{"formula": "CaPdAuGa2", "sg": "P4/nmm", "xc": "DFT-r2SCAN", "states at Fermi level with spin-orbit coupling [per eV per atom]": 0.39}
{"formula": "Ca-Au-Al compound Ca₃Au₄Al₄", "sg": "Immm", "xc": "DFT-r2SCAN", "states at Fermi level with spin-orbit coupling [per eV per atom]": 0.44}
{"formula": "Ti2AuAl", "sg": "P4/mmm", "xc": "DFT-r2SCAN", "states at Fermi level with spin-orbit coupling [per eV per atom]": 0.56}
{"formula": "Co-Ni-Pt compound CoNi₇Pt₄", "sg": "P1̄", "xc": "DFT-r2SCAN", "states at Fermi level with spin-orbit coupling [per eV per atom]": 0.92, "cohesive energy with spin-orbit coupling [eV/atom]": 4.85}
{"formula": "Pr3Ir4Ge13", "sg": "Pm-3n", "xc": "DFT-r2SCAN", "states at Fermi level with spin-orbit coupling [per eV per atom]": 0.37}
{"formula": "hafnium zirconium nickel arsenide Hf₂ZrNi₄As₄", "sg": "Pm", "xc": "DFT-r2SCAN", "states at Fermi level with spin-orbit coupling [per eV per atom]": 0.16}
{"formula": "Y-Rh-Pt-Sn compound Y₃Rh₂PtSn₃", "sg": "P6̄2m", "xc": "DFT-r2SCAN", "states at Fermi level with spin-orbit coupling [per eV per atom]": 0.51}
{"formula": "strontium indium tin nitride Sr₄InSnN₂", "sg": "Amm2", "xc": "r2SCAN+rVV10", "states at Fermi level with spin-orbit coupling [per eV per atom]": 0.27}
{"formula": "cerium actinium nitride CeAc₄N₅", "sg": "I4", "xc": "DFT-r2SCAN", "states at Fermi level with spin-orbit coupling [per eV per atom]": 0.38}
{"formula": "Ba-Pd-Au compound Ba₂PdAu₇", "sg": "P4̄m2", "xc": "DFT-r2SCAN", "states at Fermi level with spin-orbit coupling [per eV per atom]": 0.20}
{"formula": "scandium titanium tin nitride Sc₂Ti₂Sn₂N", "sg": "I4/mmm", "xc": "DFT-r2SCAN", "states at Fermi level with spin-orbit coupling [per eV per atom]": 0.69}
{"formula": "tantalum copper gallium carbide Ta₄CuGaC₂", "sg": "P6̄m2", "xc": "DFT-r2SCAN", "states at Fermi level with spin-orbit coupling [per eV per atom]": 0.40}
{"formula": "CaAgAuIn", "sg": "F-43m", "xc": "DFT-r2SCAN", "states at Fermi level with spin-orbit coupling [per eV per atom]": 0.38}
{"formula": "Ba-Sr-Ca-Pt compound Ba₂SrCaPt", "sg": "P4/mmm", "xc": "DFT-r2SCAN", "states at Fermi level with spin-orbit coupling [per eV per atom]": 0.68}
{"formula": "Ti-In-Sn compound Ti₄InSn", "sg": "C2/m", "xc": "DFT-r2SCAN", "states at Fermi level with spin-orbit coupling [per eV per atom]": 0.64}
{"formula": "Ca-Ir-Pd-Zn compound Ca₂IrPdZn", "sg": "Imm2", "xc": "DFT-r2SCAN", "states at Fermi level with spin-orbit coupling [per eV per atom]": 0.35}
{"formula": "Ca-Au-In compound CaAu₄In₅", "sg": "C2/m", "xc": "DFT-r2SCAN", "states at Fermi level with spin-orbit coupling [per eV per atom]": 0.36}
{"formula": "Cu-In-Sn compound CuInSn₄", "sg": "C2/c", "xc": "DFT-r2SCAN", "states at Fermi level with spin-orbit coupling [per eV per atom]": 0.41}
{"formula": "NbFePt3", "sg": "C2/c", "xc": "DFT-r2SCAN", "states at Fermi level with spin-orbit coupling [per eV per atom]": 0.57, "cohesive energy with spin-orbit coupling [eV/atom]": 5.81}
{"formula": "lanthanum bismuth arsenide La₂BiAs", "sg": "P6₃/mmc", "xc": "r2SCAN+rVV10", "states at Fermi level with spin-orbit coupling [per eV per atom]": 0.20}
{"formula": "Ag-In-Sn compound AgIn₂Sn", "sg": "P3̄m1", "xc": "DFT-r2SCAN", "states at Fermi level with spin-orbit coupling [per eV per atom]": 0.43}
{"formula": "NiPt3Se8", "sg": "R-3m", "xc": "r2SCAN+rVV10", "states at Fermi level with spin-orbit coupling [per eV per atom]": 0.17}
{"formula": "lanthanum platinum tin antimonide LaPt₂SnSb", "sg": "P4/nmm", "xc": "DFT-r2SCAN", "states at Fermi level with spin-orbit coupling [per eV per atom]": 0.38}
{"formula": "strontium platinum zinc silicide SrPt₂ZnSi₂", "sg": "P3̄m1", "xc": "DFT-r2SCAN", "states at Fermi level with spin-orbit coupling [per eV per atom]": 0.28}
{"formula": "Nb6CoSn2", "sg": "P-62m", "xc": "DFT-r2SCAN", "states at Fermi level with spin-orbit coupling [per eV per atom]": 0.49}
{"formula": "Ba-Pd-Cu-Sn compound Ba₂Pd₄CuSn₃", "sg": "P4̄m2", "xc": "DFT-r2SCAN", "states at Fermi level with spin-orbit coupling [per eV per atom]": 0.52}
{"formula": "ScIrGa2", "sg": "P21/m", "xc": "DFT-r2SCAN", "states at Fermi level with spin-orbit coupling [per eV per atom]": 0.54}
{"formula": "Mg6RhBi2", "sg": "P-62m", "xc": "DFT-r2SCAN", "states at Fermi level with spin-orbit coupling [per eV per atom]": 0.44}
{"formula": "Hf-Mn-Fe compound Hf₃MnFe₂", "sg": "P4/mmm", "xc": "DFT-r2SCAN", "states at Fermi level with spin-orbit coupling [per eV per atom]": 0.67, "cohesive energy with spin-orbit coupling [eV/atom]": 5.19}
{"formula": "L12 Ir₃Zr", "sg": "Pm3̄m", "xc": "DFT-r2SCAN", "states at Fermi level with spin-orbit coupling [per eV per atom]": 0.65, "cohesive energy with spin-orbit coupling [eV/atom]": 6.98}
{"formula": "magnesium zinc tantalum nitride Mg₄ZnTa₃N₈", "sg": "R3̄m", "xc": "DFT-r2SCAN", "states at Fermi level with spin-orbit coupling [per eV per atom]": 0.17, "cohesive energy with spin-orbit coupling [eV/atom]": 5.46}
{"formula": "Sr2Pt7GaP3", "sg": "I-4m2", "xc": "DFT-r2SCAN", "states at Fermi level with spin-orbit coupling [per eV per atom]": 0.31}